r2SCAN+U run on triclinic Na2Ni2TiO5 (space group #2) finished: volume = 10.1 Å³/atom
r2SCAN meta-GGA run on Nb2GeC MAX phase (space group #194) finished: volume = 14.3 Å³/atom